Calculated properties

Crystal	Symmetry	Functional	Bulk modulus B [GPa]
YMgPt₂P₂	P6₃/mmc, #194	r²SCAN	123